DFT results

| Crystal | Space group | Method | Result |
|---|---|---|---|
| Ti2O | P42/mnm | DFT-r2SCAN | cell volume 73.35 Å³; number of formula units Z 2 |
| TiGeBr6 | P31m, #157 | HSE06+D3 | cell volume 247.8 Å³; number of atoms in the cell 8; volume per atom 30.97 Å³ |